First-principles data

## In₃Pt₂MgBa₂ [Cm]
r2SCAN meta-GGA results
elastic modulus c46: -2.0 GPa

## Y5Al4 [C2/m]
r2SCAN meta-GGA results
elastic modulus c44: 60.2 GPa
elastic modulus c55: 31.8 GPa
elastic modulus c66: 47.9 GPa
elastic modulus c15: -10.6 GPa
elastic modulus c25: 5.5 GPa
elastic modulus c35: -13.7 GPa

## Co₄NbB₂ [Cmmm]
r2SCAN meta-GGA results
elastic modulus c11: 390 GPa
elastic modulus c12: 179 GPa
elastic modulus c13: 216 GPa
elastic modulus c22: 399 GPa
elastic modulus c23: 170 GPa
elastic modulus c33: 387 GPa

## In₅Y₃S₁₂ [P2₁/m]
r2SCAN meta-GGA results
elastic modulus c11: 122 GPa
elastic modulus c12: 48.0 GPa
elastic modulus c13: 50.1 GPa
elastic modulus c22: 123 GPa
elastic modulus c23: 30.0 GPa
elastic modulus c33: 97.1 GPa

## Al₄CoCa₂Ge₂ [I4/mmm]
r2SCAN meta-GGA results
elastic modulus c11: 155 GPa
elastic modulus c12: 50.9 GPa
elastic modulus c13: 36.7 GPa
elastic modulus c33: 123 GPa
elastic modulus c44: 49.7 GPa
elastic modulus c66: 68.9 GPa

## HfRhAl5 [P4/mmm]
r2SCAN meta-GGA results
elastic modulus c11: 241 GPa
elastic modulus c12: 45.7 GPa
elastic modulus c13: 77.5 GPa
elastic modulus c33: 247 GPa
elastic modulus c44: 75.4 GPa
elastic modulus c66: 60.6 GPa

## Y₄TeSe₃ [P6₃/mmc]
r²SCAN+rVV10 results
elastic modulus c11: 112 GPa
elastic modulus c12: 62.7 GPa
elastic modulus c13: 66.7 GPa
elastic modulus c33: 117 GPa
elastic modulus c44: 68.1 GPa

## Ag₄Pd₅ [I4/mmm]
r2SCAN meta-GGA results
elastic modulus c11: 226 GPa
elastic modulus c12: 80.4 GPa
elastic modulus c13: 126 GPa
elastic modulus c33: 177 GPa
elastic modulus c44: 68.3 GPa
elastic modulus c66: 24.3 GPa

## Ga₄Ti₃Sc₂ [P2₁/c]
r2SCAN meta-GGA results
elastic modulus c46: -7.4 GPa

## Rh₂BaB₂ [Fddd]
r2SCAN meta-GGA results
elastic modulus c11: 179 GPa
elastic modulus c12: 107 GPa
elastic modulus c13: 108 GPa
elastic modulus c22: 255 GPa
elastic modulus c23: 79.2 GPa
elastic modulus c33: 213 GPa

## Zn₄RhMn [Immm]
r2SCAN meta-GGA results
elastic modulus c44: 60.3 GPa
elastic modulus c55: 67.3 GPa
elastic modulus c66: 64.4 GPa

## SnTi₄O₁₀ [P1̄]
r2SCAN meta-GGA results
elastic modulus c24: -48.9 GPa
elastic modulus c25: -1.7 GPa
elastic modulus c26: -17.5 GPa
elastic modulus c34: -42.3 GPa
elastic modulus c35: -14.5 GPa
elastic modulus c36: -10.9 GPa

## Mg3Ni2 [R-3]
r2SCAN meta-GGA results
elastic modulus c11: 115 GPa
elastic modulus c12: 50.6 GPa
elastic modulus c13: 38.3 GPa
elastic modulus c33: 125 GPa
elastic modulus c44: 22.1 GPa
elastic modulus c14: -1.8 GPa

## orthorhombic scandium tungstate
r2SCAN meta-GGA results
elastic modulus c11: 51.5 GPa
elastic modulus c12: 6.5 GPa
elastic modulus c13: 2.1 GPa
elastic modulus c22: 95.5 GPa
elastic modulus c23: 45.9 GPa
elastic modulus c33: 92.6 GPa

## Zn2Mn(PO4)2 [P21/c]
r²SCAN+U results
elastic modulus c11: 164 GPa
elastic modulus c12: 78.8 GPa
elastic modulus c13: 59.9 GPa
elastic modulus c22: 124 GPa
elastic modulus c23: 60.3 GPa
elastic modulus c33: 81.6 GPa

## Rh₂Ba₂Sb [C2/c]
r²SCAN+rVV10 results
elastic modulus c44: 21.8 GPa
elastic modulus c55: 26.7 GPa
elastic modulus c66: 20.7 GPa
elastic modulus c15: -0.6 GPa
elastic modulus c25: 3.1 GPa
elastic modulus c35: -6.0 GPa

## TmCoGe [Pnma]
r2SCAN meta-GGA results
elastic modulus c11: 194 GPa
elastic modulus c12: 42.0 GPa
elastic modulus c13: 61.5 GPa
elastic modulus c22: 217 GPa
elastic modulus c23: 80.4 GPa
elastic modulus c33: 156 GPa

## Mn₅CoO₁₂ [C2/m]
r²SCAN+U+rVV10 results
elastic modulus c44: 12.7 GPa
elastic modulus c55: 12.7 GPa
elastic modulus c66: 149 GPa
elastic modulus c15: -5.3 GPa
elastic modulus c25: 5.3 GPa
elastic modulus c35: 0.0 GPa

## Hf₂Te [C2/m]
r2SCAN meta-GGA results
elastic modulus c11: 159 GPa
elastic modulus c12: 67.1 GPa
elastic modulus c13: 34.1 GPa
elastic modulus c22: 116 GPa
elastic modulus c23: 73.3 GPa
elastic modulus c33: 142 GPa

## PrPd2Ge [Pnma]
r2SCAN meta-GGA results
elastic modulus c11: 151 GPa
elastic modulus c12: 93.7 GPa
elastic modulus c13: 92.9 GPa
elastic modulus c22: 190 GPa
elastic modulus c23: 86.1 GPa
elastic modulus c33: 151 GPa

## Mg₂Ba₃P₄ [C2/m]
r²SCAN+rVV10 results
elastic modulus c44: 32.9 GPa
elastic modulus c55: 32.0 GPa
elastic modulus c66: 29.8 GPa
elastic modulus c15: 2.2 GPa
elastic modulus c25: -5.3 GPa
elastic modulus c35: 5.0 GPa

## CaAgK₂Cl₅ [Cmc2₁]
r²SCAN+rVV10 results
elastic modulus c11: 43.0 GPa
elastic modulus c12: 16.7 GPa
elastic modulus c13: 19.1 GPa
elastic modulus c22: 45.1 GPa
elastic modulus c23: 18.2 GPa
elastic modulus c33: 29.9 GPa

## PtTe₅ [P2/m]
r²SCAN+rVV10 results
elastic modulus c44: 30.5 GPa
elastic modulus c55: 26.2 GPa
elastic modulus c66: 38.8 GPa
elastic modulus c15: -7.1 GPa
elastic modulus c25: -22.9 GPa
elastic modulus c35: -4.1 GPa

## 6H-zinc sulphide
r2SCAN meta-GGA results
elastic modulus c11: 130 GPa
elastic modulus c12: 60.1 GPa
elastic modulus c13: 45.3 GPa
elastic modulus c33: 148 GPa
elastic modulus c44: 30.6 GPa

## Sn₄In₂NiSr₂ [I4/mmm]
r2SCAN meta-GGA results
elastic modulus c11: 67.7 GPa
elastic modulus c12: 48.8 GPa
elastic modulus c13: 37.1 GPa
elastic modulus c33: 82.3 GPa
elastic modulus c44: 18.0 GPa
elastic modulus c66: 14.9 GPa

## Mo₃NaRbO₁₀ [Pnma]
r2SCAN meta-GGA results
elastic modulus c11: 32.5 GPa
elastic modulus c12: 20.3 GPa
elastic modulus c13: 26.3 GPa
elastic modulus c22: 165 GPa
elastic modulus c23: 29.4 GPa
elastic modulus c33: 64.4 GPa

## BaY4Ag5 [P4/mmm]
r2SCAN meta-GGA results
elastic modulus c11: 82.7 GPa
elastic modulus c12: 46.3 GPa
elastic modulus c13: 45.1 GPa
elastic modulus c33: 90.9 GPa
elastic modulus c44: 24.1 GPa
elastic modulus c66: 31.6 GPa

## Sc3MgAg4 [P4/mmm]
r2SCAN meta-GGA results
elastic modulus c11: 104 GPa
elastic modulus c12: 71.8 GPa
elastic modulus c13: 70.4 GPa
elastic modulus c33: 109 GPa
elastic modulus c44: 48.7 GPa
elastic modulus c66: 53.2 GPa

## AuCrO4 [P21/m]
r²SCAN+U results
elastic modulus c11: 79.9 GPa
elastic modulus c12: 36.7 GPa
elastic modulus c13: 17.0 GPa
elastic modulus c22: 66.4 GPa
elastic modulus c23: 28.9 GPa
elastic modulus c33: 29.4 GPa

## C₈H₆N₆NiZn [C2/c]
r²SCAN+rVV10 results
elastic modulus c44: 3.2 GPa
elastic modulus c55: 19.9 GPa
elastic modulus c66: 7.3 GPa
elastic modulus c15: -21.9 GPa
elastic modulus c25: -1.9 GPa
elastic modulus c35: -16.9 GPa

## Mg2Cd3TeS4 [I-4m2]
r²SCAN+rVV10 and r²SCAN results
elastic modulus c11: 88.1 GPa
elastic modulus c12: 37.6 GPa
elastic modulus c13: 50.6 GPa
elastic modulus c33: 61.3 GPa
elastic modulus c44: 22.2 GPa
elastic modulus c66: 11.8 GPa

## La2Pt3Ge [Pmm2]
r2SCAN meta-GGA results
elastic modulus c44: 4.7 GPa
elastic modulus c55: 26.1 GPa
elastic modulus c66: 28.3 GPa